Simulation summary

Compound & Space group & System & Theory & Remark & Heat of solution from its element [eV] \\
\hline
Y$_3$Pd$_2$Si$_3$ & Cmcm & isolated Fe solute atom & r2SCAN & it replaces Pd; with a chemical potential of -1.35 eV for the replaced atom & 0.19 \\